compound & symmetry & system & functional & remark & result \\
\hline
ZnHgAs2P2 & C2 & 1 + 1 superlattice & GGA-PBEsol & - & volume per atom 21 Å³ per atom \\
Tl3Mg2SbS6 & C2/m & - & r2SCAN + spin-orbit coupling & - & r2SCAN gap with SOC 0.16 eV \\
Mn9Au31 & P4/m & - & r²SCAN & - & G 34.3 GPa; modulus of elasticity 95.2 GPa; Poisson ratio 0.39; ρ 16.1 g/cc; bulk modulus −V(∂P/∂V) 141 GPa; elastic anisotropy (universal index) 0.75 \\
ordered Sn0.25Si0.75 & C2 & - & r²SCAN & - & E_form 0.1 eV/atom \\
C12H19NOZn & P-1 & - & r2SCAN+rVV10 & - & hole mass 9° off [1−1−1] 2.5 m_e; hole mass 20° off [110] 8.9 m_e; hole mass 24° off [101] 19 m_e \\
Pb2CdSe3 & P-3m1 & - & GGA-PBEsol & without LO-TO splitting & highest optical phonon frequency at Γ 153 cm-1 \\
WMo5 & C2/m & - & r²SCAN & - & D(E_F) with spin-orbit interaction 0.51 per eV per atom \\
Ag2HgSnTe3S & Cm & - & HSE06 & - & computed energy gap 0.5 eV \\
hexagonal Be(0001)/cubic Ti3AlC(111) & - & - & r2SCAN+rVV10 & - & work of separation per unit area 4.09 J m⁻²; minimum atom–atom distance between film and substrate 1.75 angstrom; ΔΦ (Be relative to Ti3AlC) 0.03 eV \\
Cs4MgAs2 & R-3m & - & HSE12s & - & computed energy gap 0.9 eV \\
SrRh2Al3 & Cmcm & - & r²SCAN & metallic, and in good metals electrons carry most of the heat & bulk/shear modulus ratio 2.18; longitudinal sound velocity v_L 5.43 km s⁻¹; shear wave velocity 2.90 km s⁻¹; average acoustic velocity 3.24 km s⁻¹; Debye temperature 362 K; minimum lattice thermal conductivity κ_min 0.88 W/m·K \\
Mg2ZnN2 & C2/m & - & HSE06 & - & computed direct gap E_g^dir 1.71 eV; computed band gap in the presence of spin-orbit coupling 1.71 eV \\